Simulation summary

tetragonal ZrAl₃(001)/tetragonal AlGaAs₂(001) [zincblende (100)]
functional: r²SCAN+rVV10
remark: this method failed a lab check: work of separation
work of separation (WoS): 1.92 J/m²

hexagonal WC(101̄0)/tetragonal ZrO₂(001)
functional: r²SCAN+rVV10
remark: this method failed a lab check: work of separation
work of separation (WoS): 1.16 J/m²

trigonal BaZnO₂(0001)/hexagonal ZnO(112̄0)
functional: r²SCAN+rVV10
work of separation (WoS): 1.66 J/m²
shortest nearest-neighbour distance across the interface: 1.90 Å
interface dipole barrier: -0.567 eV

Pnnm CuSe2(010) on Pm-3m BaSnO3(110)
functional: r²SCAN+rVV10
remark: this method failed a lab check: work of separation
work of separation (WoS): 0.71 J/m²

Fe(110)/ZrO₂(101) (tetragonal zirconia type) stack
functional: r²SCAN+rVV10
remark: this method failed a lab check: a work of adhesion's change between two substrates
interfacial cleavage energy: 1.66 J/m²
min(W_sep, 2γ_metal): 1.66 J/m²
angle of contact: 115 deg
experiment: Fe on ZrO2: work of adhesion 1.37 J/m² (liquid metal, in Ar + H2, sessile drop contact angle)

hexagonal Cr₂AlC(0001)/rhombohedral ZnCO₃(101̄4)
functional: r²SCAN+rVV10
remark: this method failed a lab check: work of separation
work of separation (WoS): 1.52 J/m²

γ′-Cu₃Al(100)/rhombohedral NiTiO₃(0001)
functional: r²SCAN+rVV10
remark: this method failed a lab check: work of separation
work of separation (WoS): 1.45 J/m²

C2/m ZnV2O6(001) on Pna21 ZnSiN2(100)
functional: r²SCAN+rVV10
work of separation (WoS): 1.78 J/m²
shortest nearest-neighbour distance across the interface: 1.65 Å
interface dipole barrier: -0.39 eV

Pb(001)/B-type pentoxide-structured Ta₂O₅(100) stack
functional: r²SCAN+rVV10
remark: this method failed a lab check: a work of adhesion's change between two substrates
interfacial cleavage energy: 0.41 J/m²
min(W_sep, 2γ_metal): 0.41 J/m²
angle of contact: 97 deg

rock-salt HoS(100)/cubic LaSe(100)
functional: r²SCAN+rVV10
work of separation (WoS): 0.71 J/m²
shortest nearest-neighbour distance across the interface: 3.03 Å
work function difference (HoS minus LaSe): -0.02 eV

hexagonal In₂Se₃(101̄0)/tetragonal La₂O₂Te(101)
functional: r²SCAN+rVV10
work of separation (WoS): 0.558 J/m²
shortest nearest-neighbour distance across the interface: 2.84 Å
interface dipole barrier: 2.30 eV

cubic AlAs(110)/β-BaCu₄S₃(011)
functional: r²SCAN+rVV10
work of separation (WoS): 1.04 J/m²
shortest nearest-neighbour distance across the interface: 2.24 Å
interface dipole barrier: 0.295 eV

cubic GeTe(100)/hexagonal SrAgP(101̄0)
functional: r²SCAN+rVV10
work of separation (WoS): 0.628 J/m²
shortest nearest-neighbour distance across the interface: 2.72 Å
interface dipole barrier: 0.383 eV

cubic PtSn₂(111)/hexagonal Li₃As(0001)
functional: r²SCAN+rVV10
remark: this method failed a lab check: work of separation
work of separation (WoS): 1.09 J/m²

Pm-3m ScAl3(110) on P63/mmc SrAgP(10-10)
functional: r²SCAN+rVV10
remark: this method failed a lab check: work of separation
work of separation (WoS): 1.40 J/m²

TaN(101̄0) [P6̄m2]/cubic ScAl₃(100)
functional: r²SCAN+rVV10
work of separation (WoS): 2.97 J/m²
shortest nearest-neighbour distance across the interface: 1.91 Å
work function difference (TaN minus ScAl₃): 1.05 eV

P21/m Ta2Se3(10-1) on Pca21 HfO2(100), fit 2
functional: r²SCAN+rVV10
remark: this method failed a lab check: work of separation
work of separation (WoS): 0.367 J/m²

tetragonal CaHCl(001)/α-Bi₂Ti₄O₁₁(100)
functional: r²SCAN+rVV10
work of separation (WoS): 0.115 J/m²
shortest nearest-neighbour distance across the interface: 2.83 Å
interface dipole barrier: 0.728 eV

rhombohedral InSe(0001)/trigonal CaZn₂P₂(0001)
functional: r²SCAN+rVV10
work of separation (WoS): 0.449 J/m²
shortest nearest-neighbour distance across the interface: 2.77 Å
interface dipole barrier: -0.579 eV

F-43m AlSb(100) on P-3m1 BaMg2As2(10-11)
functional: r²SCAN+rVV10
work of separation (WoS): 0.708 J/m²
shortest nearest-neighbour distance across the interface: 2.50 Å
interface dipole barrier: 1.94 eV

CuPd(110)/SrO-terminated cubic perovskite-structured SrTiO₃(001) stack
functional: r²SCAN+rVV10
remark: this method failed a lab check: a work of adhesion's change between two substrates
interfacial cleavage energy: 1.01 J/m²
min(W_sep, 2γ_metal): 1.01 J/m²
angle of contact: 119 deg

tetragonal Cu₂ZnGeSe₄(101)/cubic CuI(110)
functional: r²SCAN+rVV10
work of separation (WoS): 0.454 J/m²
shortest nearest-neighbour distance across the interface: 2.38 Å
interface dipole barrier: 0.110 eV

cubic Cu₃TaSe₄(110)/hexagonal LiO(112̄0)
functional: r²SCAN+rVV10
work of separation (WoS): 0.833 J/m²
shortest nearest-neighbour distance across the interface: 1.94 Å
interface dipole barrier: 0.729 eV

cubic InSb(110)/tetragonal MgF₂(110)
functional: r²SCAN+rVV10
work of separation (WoS): 0.568 J/m²
shortest nearest-neighbour distance across the interface: 2.40 Å
interface dipole barrier: -0.399 eV

I4/mcm Ta2Si(112) on P-6m2 WN(0001)
functional: r²SCAN+rVV10
work of separation (WoS): 6.31 J/m²
shortest nearest-neighbour distance across the interface: 2.54 Å
work function difference (Ta₂Si minus WN): -1.18 eV

bcc W(110)/cubic Fe₄N(110)
functional: r²SCAN+rVV10
work of separation (WoS): 5.07 J/m²
shortest nearest-neighbour distance across the interface: 2.46 Å
work function difference (W minus Fe₄N): 1.05 eV

P-3m1 MgCl2(0001) on F-43m CdTe(110)
functional: r²SCAN+rVV10
work of separation (WoS): 0.14 J/m²
shortest nearest-neighbour distance across the interface: 3.76 Å
interface dipole barrier: -0.07 eV

I4/mmm In(110) on Cmc21 MoP2(111), fit 2
functional: r²SCAN+rVV10
work of separation (WoS): 1.58 J/m²
shortest nearest-neighbour distance across the interface: 2.59 Å
work function difference (In minus MoP₂): -0.710 eV

marcasite-type CuSe₂(010)/fcc Cu(110), coincidence cell 2
functional: r²SCAN+rVV10
work of separation (WoS): 2.12 J/m²
shortest nearest-neighbour distance across the interface: 2.39 Å
work function difference (CuSe₂ minus Cu): 0.613 eV

Cu(001)/M′-fergusonite-structured YTaO₄(1̄11) stack
functional: r²SCAN+rVV10
remark: this method failed a lab check: a work of adhesion's change between two substrates
interfacial cleavage energy: 0.920 J/m²
min(W_sep, 2γ_metal): 0.925 J/m²
angle of contact: 123 deg

monoclinic MoO₂(010)/trigonal BaMg₂Sb₂(0001)
functional: r²SCAN+rVV10
remark: this method failed a lab check: work of separation
work of separation (WoS): 0.95 J/m²

orthorhombic PbO(100)/perovskite GdGaO₃(110)
functional: r²SCAN+rVV10
work of separation (WoS): 0.46 J/m²
shortest nearest-neighbour distance across the interface: 2.23 Å
interface dipole barrier: -0.79 eV